{"formula": "Ca6Y2O9", "sg": "P-31m", "xc": "r2SCAN", "total magnetic moment per formula unit [μB]": 0.00}
{"formula": "tetragonal iron silver selenide Fe5AgSe2", "sg": "P4mm", "xc": "r2SCAN+rVV10", "remark": "the magnetic order is undecided", "total magnetic moment per formula unit [μB]": 7.86}